DFT results

At the AM05 level, Pb3Ti2SnO9 (space group Cm) shows a directional harmonic mean hole mass ⟨1/m_h*⟩⁻¹ of 0.643 m_e.

According to vdW-DF-C09, CdIn2S4 (space group R-3m) (on the lattice of CdBi2S4) has a directional harmonic mean hole mass ⟨1/m_h*⟩⁻¹ of 1.239 m_e. Measurements on unstrained CdIn2S4 (Fd-3m) find a hole mass of 0.3 m_e.

At the r2SCAN+rVV10 level, In2PbCl2Br2 (space group C2/m) (-1.2% biaxial strain in the (001) plane) shows a directional harmonic mean hole mass ⟨1/m_h*⟩⁻¹ of 0.651 m_e, a strain energy E_s of 0.132 meV/atom and a ⟨σ_∥⟩ (tension positive) of -0.077 GPa.

According to r²SCAN, Na2AgAsS4 (space group Pmn21) has a directional harmonic mean hole mass ⟨1/m_h*⟩⁻¹ of 1.196 m_e, a median optical transition energy of 6.141 eV and an energy of mixing ΔE_mix (reference states: Ag3AsS4 and Na3AsS4, both in space group Pmn21) of 7.341 meV/atom.

At the TASK level, FrLiHgSe2 (space group I-4m2) shows a directional harmonic mean hole mass ⟨1/m_h*⟩⁻¹ of 0.566 m_e.

At the GGA-PBEsol level, BeCu2Cl4 (space group I-42m) shows a directional harmonic mean hole mass ⟨1/m_h*⟩⁻¹ of 1.835 m_e, a Hill shear modulus of 13.67 GPa, an aggregate Young's modulus Y (VRH) of 36.07 GPa, an elastic stiffness constant C11 of 43.19 GPa, an elastic stiffness constant C12 of 21.66 GPa and an elastic stiffness constant C13 of 31.31 GPa.

According to r²SCAN, TaNS (space group C2/m) has a directional harmonic mean hole mass ⟨1/m_h*⟩⁻¹ of 1.104 m_e.

At the r2SCAN-L level, PbH3Br (space group Cmc2_1) (at 7.5 GPa) shows a directional harmonic mean hole mass ⟨1/m_h*⟩⁻¹ of 0.712 m_e.

According to r2SCAN+D3(BJ), C12H12S4 (space group P2_1/c) (at 4 GPa) has a directional harmonic mean hole mass ⟨1/m_h*⟩⁻¹ of 0.621 m_e.

At the r²SCAN level, Mg2Cd5Te7 (space group R3m) shows a directional harmonic mean hole mass ⟨1/m_h*⟩⁻¹ of 0.306 m_e.

According to rVV10, C22H15F2O6P (space group P1) (remark: doubtful) has a directional harmonic mean hole mass ⟨1/m_h*⟩⁻¹ of 2.702 m_e.

According to rMGGAC, Ga2TeS (space group R3m) (remark: doubtful) has a directional harmonic mean hole mass ⟨1/m_h*⟩⁻¹ of 0.567 m_e.